Calculated properties

With PET-OMat-S (machine-learned potential), we obtain for hexagonal CTa (P-62m, #189) a cell volume V (6 atoms) of 73.52 Å³.

Calculations on tungstenite (S2W) (P63/mmc, #194) with DFT (LDA) yield a cell volume V (6 atoms) of 102.9 Å³.

With r2SCAN+U, we obtain for CaNiO2 (R-3m) a cell volume V (hexagonal axes) of 133.6 Å³ and a number of formula units Z of 3.

Calculations on rhombohedral F6MgSi (R-3, #148) with r2SCAN+rVV10 yield a cell volume V (hexagonal axes, Z = 6) of 575.5 Å³.